DFT results

We ran r²SCAN with HSE06 band edges on the point defect Ca_{Ge} in Ca₂GeSiN₄ [I4̄, no. 82] and found that its no. of unpaired e⁻ (charge +4) is 2, its no. of unpaired e⁻ (charge +3) is 1, its no. of unpaired e⁻ (charge +1) is 3, its no. of unpaired e⁻ (charge 0) is 2, its no. of unpaired e⁻ (charge -1) is 1 and its no. of unpaired e⁻ (charge -2) is 0.00.
When the point defect Oᵢ in hexagonal Y₂O₂S [P3̄m1, no. 164] is calculated with r²SCAN with HSE06 band edges, the no. of unpaired e⁻ (charge +2) is 0.00, the no. of unpaired e⁻ (charge +1) is 1, the no. of unpaired e⁻ (charge 0) is 0.00 and the no. of unpaired e⁻ (charge -2) is 0.00.
We ran r²SCAN with HSE06 band edges on the point defect O_{P} in 2-MnP₄ (site 2i at 0.3 0.65 0.42) (remark: further charges may be stable) and found that its no. of unpaired e⁻ (charge 0) is 1 and its no. of unpaired e⁻ (charge -3) is 2.
We ran r²SCAN with HSE06 band edges on the point defect Co_{Mg} in HgMg₄S₅ [R3m, no. 160] (site 3a at 0 0 0) and found that its no. of unpaired e⁻ (charge +1) is 4 and its no. of unpaired e⁻ (charge 0) is 3.
We ran r²SCAN with HSE06 band edges on U-site vanadium in PbUO₈Se₂ [Pmc2₁, no. 26] (remark: further charges may be stable) and found that its no. of unpaired e⁻ (charge +3) is 0.00, its no. of unpaired e⁻ (charge 0) is 1 and its no. of unpaired e⁻ (charge -1) is 0.00.
When the point defect Li_{Ca} in Ca₂Ge₃O₈ [C2/m, no. 12] is calculated with r²SCAN with HSE06 band edges (remark: further charges may be stable), the no. of unpaired e⁻ (charge +1) is 0.00, the no. of unpaired e⁻ (charge 0) is 1 and the no. of unpaired e⁻ (charge -1) is 0.00.
We ran r²SCAN with HSE06 band edges on the point defect V_{S} in AcSF [P4/nmm, no. 129] (remark: further charges may be stable) and found that its no. of unpaired e⁻ (charge +2) is 0.00 and its no. of unpaired e⁻ (charge +1) is 1.
When the point defect As_{Si} in FeSi₂ [Cmce, no. 64] (site 16g at 0.13 0.23 0.45) is calculated with r²SCAN with HSE06 band edges, the no. of unpaired e⁻ (charge +1) is 0.00 and the no. of unpaired e⁻ (charge 0) is 1.
We ran r²SCAN with HSE06 band edges on the point defect Ge_{N} in β-Ge₃N₄ (site 6h at 0.33 0.3 0.25) (remark: further charges may be stable) and found that its no. of unpaired e⁻ (charge +3) is 0.00, its no. of unpaired e⁻ (charge +2) is 1, its no. of unpaired e⁻ (charge +1) is 0.00, its no. of unpaired e⁻ (charge 0) is 1 and its no. of unpaired e⁻ (charge -1) is 0.00.
We ran r²SCAN+rVV10 with HSE06 band edges on the point defect Hᵢ in PaRbS₃ [Pm3̄m, no. 221] and found that its no. of unpaired e⁻ (charge +1) is 0.00, its no. of unpaired e⁻ (charge 0) is 1 and its no. of unpaired e⁻ (charge -1) is 0.00.
When Fe on La's site in La2Si2O7 [P1] (site 1a at 0.06 0.53 0.48) is calculated with r²SCAN with HSE06 band edges (remark: further charges may be stable), the no. of unpaired e⁻ (charge +1) is 4, the no. of unpaired e⁻ (charge 0) is 5, the no. of unpaired e⁻ (charge -1) is 4 and the no. of unpaired e⁻ (charge -2) is 3.
We ran r²SCAN+rVV10 with HSE06 band edges on the point defect Sn_{Ga} in GaIn₂F₅ [C2/c, no. 15] and found that its no. of unpaired e⁻ (charge +1) is 0.00, its no. of unpaired e⁻ (charge 0) is 1 and its no. of unpaired e⁻ (charge -1) is 0.00.
We ran r²SCAN with HSE06 band edges on Sb on Pb's site in K2Pb(OH)6 [R-3] and found that its no. of unpaired e⁻ (charge +1) is 0.00, its no. of unpaired e⁻ (charge 0) is 1 and its no. of unpaired e⁻ (charge -1) is 0.00.
When the point defect N_{O} in BaSi₂O₅ [C2/c, no. 15] (site 8f at 0.24 0.44 0.78) is calculated with r²SCAN with HSE06 band edges, the no. of unpaired e⁻ (charge +1) is 2, the no. of unpaired e⁻ (charge 0) is 1 and the no. of unpaired e⁻ (charge -1) is 0.00.
We ran r²SCAN with HSE06 band edges on the point defect V_{Ba} in Be₂BaSi₂O₇ [Pmn2₁, no. 31] and found that its no. of unpaired e⁻ (charge -1) is 1 and its no. of unpaired e⁻ (charge -2) is 0.00.
When Li on Sr's site in SrCa5S6 [C2/m] is calculated with r²SCAN with HSE06 band edges, the no. of unpaired e⁻ (charge +1) is 0.00, the no. of unpaired e⁻ (charge 0) is 1 and the no. of unpaired e⁻ (charge -1) is 0.00.
When the point defect Pt_{Sn} in SnPtCa₂O₆ [P2₁/c, no. 14] is calculated with r²SCAN with HSE06 band edges, the no. of unpaired e⁻ (charge +1) is 1, the no. of unpaired e⁻ (charge 0) is 0.00, the no. of unpaired e⁻ (charge -1) is 1 and the no. of unpaired e⁻ (charge -2) is 2.
We ran r²SCAN with HSE06 band edges on interstitial O in aragonite CaCO3 [Pnma] and found that its no. of unpaired e⁻ (charge +1) is 1, its no. of unpaired e⁻ (charge 0) is 0.00 and its no. of unpaired e⁻ (charge -2) is 0.00.
We ran r²SCAN with HSE06 band edges on the point defect Nb_{Mo} in wolframite-type MoMgO₄ [P2/c, no. 13] and found that its no. of unpaired e⁻ (charge +3) is 0.00, its no. of unpaired e⁻ (charge +1) is 0.00, its no. of unpaired e⁻ (charge 0) is 1 and its no. of unpaired e⁻ (charge -1) is 0.00.
We ran r²SCAN with HSE06 band edges on Te vacancy in La2Ag2O2TeSe [P4mm] and found that its no. of unpaired e⁻ (charge +2) is 0.00, its no. of unpaired e⁻ (charge +1) is 1 and its no. of unpaired e⁻ (charge 0) is 0.00.
We ran r²SCAN with HSE06 band edges on the point defect N_{O} in SrBa₅O₆ [C2/m, no. 12] (site 4i at 0.26 0 0.75) and found that its no. of unpaired e⁻ (charge +1) is 0.00, its no. of unpaired e⁻ (charge 0) is 1 and its no. of unpaired e⁻ (charge -1) is 0.00.
We ran r²SCAN with HSE06 band edges on the point defect V_{Zn} in BeZn₃Se₄ [I4̄2m, no. 121] (site 2a at 0 0 0) and found that its no. of unpaired e⁻ (charge -1) is 1 and its no. of unpaired e⁻ (charge -2) is 0.00.
We ran r²SCAN+rVV10 with HSE06 band edges on Mn on Zn's site in AgZn2InTe4 [I-42m] and found that its no. of unpaired e⁻ (charge 0) is 5.
When Mg vacancy in Mg2ZnTe3 [Cc] (site 4a at 0 0.08 0) is calculated with r²SCAN+rVV10 with HSE06 band edges, the no. of unpaired e⁻ (charge -1) is 1 and the no. of unpaired e⁻ (charge -2) is 0.00.
When the point defect Oᵢ in PdZnSr₃O₆ [R3̄c, no. 167] is calculated with r²SCAN with HSE06 band edges, the no. of unpaired e⁻ (charge +1) is 1, the no. of unpaired e⁻ (charge 0) is 0.00, the no. of unpaired e⁻ (charge -1) is 1 and the no. of unpaired e⁻ (charge -2) is 0.00.
We ran r²SCAN with HSE06 band edges on the point defect Mn_{Cu} in Cu₂SiS₃ [Cmc2₁, no. 36] (remark: further charges may be stable) and found that its no. of unpaired e⁻ (charge +1) is 5 and its no. of unpaired e⁻ (charge 0) is 4.
When the point defect V_{Cl} in C₁₆H₁₃ClO₂S [P1̄, no. 2] is calculated with r²SCAN+rVV10 with HSE06 band edges (remark: further charges may be stable), the no. of unpaired e⁻ (charge 0) is 1 and the no. of unpaired e⁻ (charge -1) is 0.00.
We ran r²SCAN with HSE06 band edges on the point defect Snᵢ in KTP-type KSnO₅P (remark: further charges may be stable) and found that its no. of unpaired e⁻ (charge +3) is 1, its no. of unpaired e⁻ (charge +2) is 0.00 and its no. of unpaired e⁻ (charge 0) is 0.00.
We ran r²SCAN+rVV10 with HSE06 band edges on the point defect V_{Se} in Ga₄CdSb₄Se [R3m, no. 160] and found that its no. of unpaired e⁻ (charge 0) is 0.00, its no. of unpaired e⁻ (charge -1) is 1 and its no. of unpaired e⁻ (charge -2) is 0.00.
We ran r²SCAN with HSE06 band edges on the point defect V_{Ca} in WCaBa₂O₆ [I4/m, no. 87] and found that its no. of unpaired e⁻ (charge +4) is 0.00, its no. of unpaired e⁻ (charge +3) is 1 and its no. of unpaired e⁻ (charge -2) is 0.00.
When the point defect Liᵢ in quartz-type GaPO₄ is calculated with r²SCAN with HSE06 band edges (remark: further charges may be stable), the no. of unpaired e⁻ (charge +1) is 0.00 and the no. of unpaired e⁻ (charge 0) is 1.
We ran r²SCAN+rVV10 with HSE06 band edges on the point defect O_{Sb} in KSb [P2₁/c, no. 14] (site 4e at 0.32 0.6 0.29) and found that its no. of unpaired e⁻ (charge +1) is 0.00, its no. of unpaired e⁻ (charge 0) is 1 and its no. of unpaired e⁻ (charge -1) is 0.00.